DFT results

We ran r²SCAN on B2 AuZn (Pm-3m) and found that its net magnetic moment μ is 0.00 μB per atom.

We ran r²SCAN on Pd$_2$MnV (I4/mmm, No. 139) and found that its net magnetic moment μ is 0.00 μB per atom.

We ran PBE on Rb$_3$SbS$_4$ (Cmc2$_1$, No. 36) and found that its net magnetic moment μ is 0.00 μB per atom.

When NaTcSiO6 (F-43m) is calculated with r²SCAN, the net magnetic moment μ is 0.00 μB per atom.